Simulation summary

[r2SCAN meta-GGA] wurtzite GaN (P63mc), Be on Ga's site next to In on Ga's site: binding energy of the complex for (Be_Ga–In_Ga)^{-} from Be_Ga^{-} + In_Ga^{0} (positive if bound) = 0.07 eV
[HSE06 hybrid DFT] HfZrO4 (Pc), Ga on Hf's site next to Sc on Hf's site, an ordered alloy (remark: Ga_Hf–Sc_Hf(-4) can rearrange into a lower defect; some electrons of Ga_Hf–Sc_Hf(-4) may be the host's own; the host may rearrange around Ga_Hf–Sc_Hf(-4); some electrons of Ga_Hf(-3) may be the host's own; the host may rearrange around Ga_Hf(-3)): binding energy of the complex for (Ga_Hf–Sc_Hf)^{4-} from Ga_Hf^{3-} + Sc_Hf^{-} (positive if bound) = -0.32 eV